Computed values

When rhombohedral CoNi₂PdSc₄ (R3̄m) is calculated with r2SCAN, the quadrupole coupling size (Ni) is 1.31 MHz, the highest NQR line (Ni) is 0.653 MHz, the field gradient Vzz (Pd) is -1.99 ×10²¹ V/m², the field gradient's asymmetry (Pd) is 0.00, the quadrupole coupling size (Pd) is 31.7 MHz and the highest NQR line (Pd) is 9.52 MHz.

When orthorhombic CsCu₂I₄Tl (I222) is calculated with r2SCAN+rVV10, the quadrupole coupling size (I) is 454 MHz and the highest NQR line (I) is 129 MHz.

We ran r2SCAN+rVV10 on orthorhombic BiClF₂ (Cmcm) and found that its quadrupole coupling size (Cl) is 22.5 MHz, its highest NQR line (Cl) is 11.9 MHz, its field gradient Vzz (F) is -5.61 ×10²¹ V/m² and its field gradient's asymmetry (F) is 0.28.

When RbLuFeS3 (P21/m) is calculated with r2SCAN+rVV10, the quadrupole coupling size (Lu) is 614 MHz, the highest NQR line (Lu) is 130 MHz, the field gradient Vzz (Fe) is 6.04 ×10²¹ V/m² and the field gradient's asymmetry (Fe) is 0.98.

We ran r2SCAN on rhombohedral H₆K₂O₆Pd (R3̄) and found that its quadrupole coupling size (O) is 8.64 MHz, its highest NQR line (O) is 2.45 MHz, its field gradient Vzz (H) is 3.70 ×10²¹ V/m², its field gradient's asymmetry (H) is 0.07, its quadrupole coupling size (H) is 0.256 MHz and its highest NQR line (H) is 0.196 MHz.

We ran r2SCAN on tetragonal GaInLaY (P4mm) and found that its quadrupole coupling size (Ga) is 0.449 MHz and its highest NQR line (Ga) is 0.225 MHz.

We ran r2SCAN+U on rhombohedral CuFeLa₂O₆ (R3̄) and found that its quadrupole coupling size (Cu) is 0.300 MHz, its highest NQR line (Cu) is 0.150 MHz, its field gradient Vzz (Fe) is 0.79 ×10²¹ V/m², its field gradient's asymmetry (Fe) is 0.00, its field gradient Vzz (O) is 7.60 ×10²¹ V/m² and its field gradient's asymmetry (O) is 0.13.

When MgZrPd2Al2 (P-3m1) is calculated with r2SCAN, the quadrupole coupling size (Zr) is 22.3 MHz, the highest NQR line (Zr) is 6.70 MHz, the field gradient Vzz (Pd) is 8.74 ×10²¹ V/m², the field gradient's asymmetry (Pd) is 0.00, the quadrupole coupling size (Pd) is 140 MHz and the highest NQR line (Pd) is 41.9 MHz.

We ran r2SCAN on orthorhombic NbO₅RbSr₂ (Immm) and found that its quadrupole coupling size (Sr) is 42.1 MHz, its highest NQR line (Sr) is 6.94 MHz, its field gradient Vzz (Nb) is -8.24 ×10²¹ V/m², its field gradient's asymmetry (Nb) is 0.73, its quadrupole coupling size (Nb) is 63.7 MHz and its highest NQR line (Nb) is 10.2 MHz.

When monoclinic Cu₂Sc₂Zn₃ (C2/m) is calculated with r2SCAN, the quadrupole coupling size (Cu) is 18.8 MHz and the highest NQR line (Cu) is 10.0 MHz.

When tetragonal LaSc₄ (I4/m) is calculated with r2SCAN, the quadrupole coupling size (Sc) is 11.4 MHz and the highest NQR line (Sc) is 2.43 MHz.

When monoclinic IKO₈V₂ (C2/m) is calculated with r2SCAN, the quadrupole coupling size (V) is 3.41 MHz, the highest NQR line (V) is 0.689 MHz, the field gradient Vzz (I) is -6.68 ×10²¹ V/m², the field gradient's asymmetry (I) is 0.54, the quadrupole coupling size (I) is 111 MHz and the highest NQR line (I) is 31.7 MHz.